At the r2SCANh level, Rb2ZrF6 [P-3m1, no. 164] shows a calculated smallest valence-to-conduction band separation at the same k-point of 8.78 eV.

At the r2SCAN+rVV10 level, the Mössbauer hyperfine parameters of 121Sb in CdBiSb [C2/m, no. 12] shows an antimony isomer shift referenced to InSb of -1.97 mm/s, a quadrupolar coupling constant at the Sb nucleus of -1.42 mm/s, a main component Vzz of the EFG tensor at Sb of 3.24 ×10²¹ V/m² and an EFG asymmetry parameter η at the Sb site of 0.95.

According to r²SCAN, MnCoGe [P3m1] has a relative change in magnetic moment per unit volumetric strain, (dM/M)/(dV/V) of 0.98 and a bulk modulus of elasticity of 125 GPa.

At the MACE-MPA-0 (machine-learned potential) level, AuBiO2 [C2/m, no. 12] shows a B0 of 59 GPa.